Computed values

When CdTe (F-43m) is measured, the thermal conductivity is 0.06 W/(cm K), or 6 W/(m K) (300 K). We ran Boltzmann equation in the hybrid HSE06 on cubic CdTe (temperature: 300) and found that its average lattice thermal conductivity at room temperature (HSE06) is 6.8 W m⁻¹ K⁻¹, its LTC in the most thermally resistive direction at room temperature from the phonon Boltzmann equation at the HSE06 level is 6.81 W m⁻¹ K⁻¹, its ratio of κ_L along the most conductive direction to that along the least conductive at room temperature (Boltzmann transport, HSE06) is 1.00, its average phonon linewidth-to-frequency ratio at room temperature from the Boltzmann transport equation with HSE06 is 2.20 % and its off-diagonal fraction κ_OD/κ_L at room temperature from phonon Boltzmann transport at the HSE06 level is 1.39 %.
In experiments on ZnS (zincblende, F-43m), the thermal conductivity is 26.4 W/(m K) (273 K, natural mineral). We ran Boltzmann equation in the hybrid HSE06 on 4H-ZnS (P6_3mc) (temperature: 300) and found that its average lattice thermal conductivity at room temperature (HSE06) is 30.5 W m⁻¹ K⁻¹, its LTC in the most thermally resistive direction at room temperature from the phonon Boltzmann equation at the HSE06 level is 29.67 W m⁻¹ K⁻¹, its ratio of κ_L along the most conductive direction to that along the least conductive at room temperature (Boltzmann transport, HSE06) is 1.04, its average phonon linewidth-to-frequency ratio at room temperature from the Boltzmann transport equation with HSE06 is 1.91 % and its off-diagonal fraction κ_OD/κ_L at room temperature from phonon Boltzmann transport at the HSE06 level is 0.56 %.
When ZnMgS2 (Pna2_1) (temperature: 300) is calculated with Boltzmann equation in the hybrid HSE06, the average lattice thermal conductivity at room temperature (HSE06) is 12.83 W m⁻¹ K⁻¹, the LTC in the most thermally resistive direction at room temperature from the phonon Boltzmann equation at the HSE06 level is 12.29 W m⁻¹ K⁻¹, the ratio of κ_L along the most conductive direction to that along the least conductive at room temperature (Boltzmann transport, HSE06) is 1.09, the average phonon linewidth-to-frequency ratio at room temperature from the Boltzmann transport equation with HSE06 is 1.01 % and the off-diagonal fraction κ_OD/κ_L at room temperature from phonon Boltzmann transport at the HSE06 level is 1.34 %.